Simulation summary

Task: estimate the MACE-MPA-0 (machine-learned potential) result for monoclinic MgO2Sn in P2_1/m, #11.
Answer: unit cell volume (8 atoms) 132.7 Å³ and volume per atom 16.59 Å³

Task: estimate the GFN1-xTB (tight binding) result for rhombohedral ordered In0.6Al0.4P0.6As0.4 in R3m, #160.
Answer: unit cell volume (hexagonal axes, 30 atoms) 734.3 Å³